First-principles data

1. wurtzite GaN (P6_3mc, #186), complex of As replacing N and F at an interstitial site: DFT-r2SCAN (remark: As_N–F_i can rearrange into a lower defect; the host may rearrange around As_N–F_i(+3)) metastable transition level above valence band (+3/+2) 0.40 eV
2. hexagonal BN, complex of Mg replacing B and H at an interstitial site: DFT-r2SCAN metastable transition level above valence band (0/-1) 4.49 eV, metastable transition level above valence band (-1/-2) 4.19 eV
3. InGaZnO4 (P2/m, #10), complex of antisite Zn on the Ga sublattice and a vacant Ga site, chemically ordered alloy: DFT-r2SCAN metastable transition level above valence band (-2/-3) 0.91 eV
4. monoclinic HfO2, complex of S replacing O and a vacant O site: DFT-HSE06 (remark: a level of S_O–v_O may be missing) metastable transition level above valence band (+5/+4) 0.03 eV, metastable transition level below conduction band (+5/+4) 5.65 eV, metastable transition level above valence band (+4/+3) 2.19 eV, metastable transition level below conduction band (+4/+3) 3.50 eV, metastable transition level above valence band (+3/+2) 0.99 eV, metastable transition level below conduction band (+3/+2) 4.70 eV
5. zinc-blende InP (F-43m, #216), complex of S replacing P and H at an interstitial site: DFT-HSE06 metastable transition level above valence band (+2/+1) 1.19 eV, metastable transition level below conduction band (+2/+1) 0.16 eV, metastable transition level above valence band (+1/0) 0.48 eV, metastable transition level below conduction band (+1/0) 0.87 eV
6. β-Ga2O3 (C2/m, #12), complex of S replacing O and a vacant O site: DFT-HSE06 metastable transition level above valence band (+1/0) 2.41 eV, metastable transition level below conduction band (+1/0) 1.78 eV
7. zinc-blende ZnSe (F-43m, #216), complex of Cl replacing Se and a vacant Se site: DFT-r2SCAN (remark: the host may rearrange around Cl_Se–v_Se(+1); the host may rearrange around Cl_Se–v_Se(0)) metastable transition level above valence band (+1/0) 1.62 eV
8. alpha-Al2O3, complex of Y replacing Al and a vacant Al site: DFT-r2SCAN (remark: Y_Al–v_Al can rearrange into a lower defect) metastable transition level above valence band (-1/-2) 0.98 eV, metastable transition level above valence band (-2/-3) 1.39 eV
9. β-Si3N4 (P63/m), Ge on Si's site next to interstitial H: DFT-HSE06 metastable transition level above valence band (+1/0) 3.69 eV, metastable transition level below conduction band (+1/0) 2.08 eV, metastable transition level above valence band (0/-1) 2.34 eV, metastable transition level below conduction band (0/-1) 3.43 eV, metastable transition level above valence band (-1/-2) 5.77 eV, metastable transition level below conduction band (-1/-2) 0.01 eV
10. zinc-blende GaP, complex of Te replacing P and H at an interstitial site: DFT-HSE06 metastable transition level above valence band (+1/0) 0.09 eV, metastable transition level below conduction band (+1/0) 2.14 eV
11. zinc-blende GaAs, complex of Zn replacing Ga and a vacant As site: DFT-HSE06 metastable transition level above valence band (+2/+1) 0.51 eV, metastable transition level below conduction band (+2/+1) 0.84 eV, metastable transition level above valence band (+1/0) 0.10 eV, metastable transition level below conduction band (+1/0) 1.25 eV, metastable transition level above valence band (0/-1) 1.13 eV, metastable transition level below conduction band (0/-1) 0.21 eV
12. ZrSiO4 (I4_1/amd, #141), complex of Al replacing Si and N replacing O: DFT-r2SCAN (remark: Al_Si–N_O(+4) has rearranged away from the named sites) metastable transition level above valence band (+5/+4) -0.65 eV
13. α-quartz SiO2, complex of C replacing O and F at an interstitial site: DFT-HSE06 (remark: C_O–F_i(-3) can rearrange into a lower defect; C_O–F_i(-3) may not be converged; C_O–F_i can rearrange into a lower defect) metastable transition level above valence band (-2/-3) 5.61 eV, metastable transition level below conduction band (-2/-3) 2.17 eV
14. monoclinic ZrO2 (P2_1/c, #14), complex of Mg replacing Zr and Y replacing Zr: DFT-HSE06 metastable transition level above valence band (-1/-2) 1.99 eV, metastable transition level below conduction band (-1/-2) 3.21 eV, metastable transition level above valence band (-2/-3) 1.17 eV, metastable transition level below conduction band (-2/-3) 4.04 eV
15. hexagonal La2O3 (P-3m1, #164), complex of Ge replacing La and Hf replacing La: DFT-HSE06 (remark: the host may rearrange around Ge_La–Hf_La(0)) metastable transition level above valence band (+1/0) 2.57 eV, metastable transition level below conduction band (+1/0) 2.73 eV, metastable transition level above valence band (0/-1) 4.47 eV, metastable transition level below conduction band (0/-1) 0.83 eV
16. ordered Hf0.5Zr0.5O2 (Pc, #7), complex of Ta replacing Hf and a vacant Hf site, chemically ordered alloy: DFT-r2SCAN metastable transition level above valence band (-1/-2) 1.03 eV, metastable transition level above valence band (-2/-3) 0.85 eV